Computed values

- Ba3 In1 La1 O12 W2 in R3m: DFT-r2SCAN in-plane electron effective mass m*ab 1.7 mₑ
- Ir2 V1 Zn1 in P4/mmm: DFT-r2SCAN N(EF) 0.54 per eV per atom
- Pd4Pt4Bi in I4/mmm: DFT-r2SCAN reflectivity (450 nm) 65 %, reflectivity (550 nm) 67 %, reflectivity (633 nm) 71 %, reflectivity (650 nm) 71 %
- Na1 Nd5 Se8 in I-4: r2SCAN+rVV10 (remark: 4f moments left out) magnetic moment per atom 0.00 μB per atom
- La8P4S3 in C2/m: r2SCAN+rVV10 theoretical E_gap 0.00 eV
- RbAs2S4 in P-1: r2SCAN+rVV10 second-order elastic constant C11 55.7 GPa, second-order elastic constant C12 16.5 GPa, second-order elastic constant C13 15.8 GPa, second-order elastic constant C22 16.5 GPa, second-order elastic constant C23 7.0 GPa, second-order elastic constant C33 38.4 GPa
- P-3m1 Ni2In3(0001) on I4/mmm In(101): r2SCAN+rVV10 work of separation 1.59 J/m^2, minimum atom–atom distance between film and substrate 2.64 Å, work function of the film minus that of the substrate 0.331 eV
- NH4Ho(SO4)2·H2O in P21/c: r2SCAN shifted to the HSE06 gap nb(589 nm) 1.60, n(589 nm) at 52° from the a axis 1.62, principal refractive index at 589 nm (axis inclined 23° to c) 1.62
- Al2 As4 Sr3 in C2/c, C_As, site 8f at 0.16 0.08 0.57, in the growth that favours it most: r2SCAN+rVV10 with HSE06 band edges (remark: further charges may be stable) formation energy at the VBM for charge state +1 3.32 eV, formation energy at the VBM for charge state 0 2.54 eV, formation energy at the VBM for charge state -1 2.73 eV
- TiCoB3 in Cmcm, (001) surface, ending in TiCoB3 over TiCoB3: DFT-r2SCAN isotropic surface stress f (tensile positive) 1.8 N/m
- Bi1 K3 Te6 Tm2 in C2/m: r2SCAN+rVV10 shifted to the HSE06 gap refractive index n for 589 nm light polarised normal to (001) 2.79, nb(589 nm) 3.17, refractive index na at 589 nm 3.17
- K4 O4 Sn1 in P-1, Al_Sn: r2SCAN with HSE06 band edges N_unpaired (q = +1) 2, N_unpaired (q = 0) 1, N_unpaired (q = -1) 0.00
- Sr2Bi2O2S3 in C2/m, holes: r2SCAN+SOC maximum PF/τ at 300 K with a Seebeck coefficient of at least 100 μV/K in magnitude 6.5 ×10¹⁰ W/(m K² s)
- Br12 Mn1 Sn5 in C2/m: r2SCAN+U+rVV10 formation energy -0.85 eV per atom
- Ca1 La14 Mg1 in P4/mmm: DFT-r2SCAN second-order elastic constant C11 48.9 GPa, second-order elastic constant C12 1.1 GPa, second-order elastic constant C13 14.2 GPa, second-order elastic constant C33 36.0 GPa, second-order elastic constant C44 23.2 GPa, second-order elastic constant C66 10.2 GPa
- tetragonal double perovskite Sr2GaSbO6, (101) facet, outermost layer a half-occupied layer of Ga, subsurface O, from the bulk band edges: DFT-r2SCAN conduction band minimum below the vacuum level 2.89 eV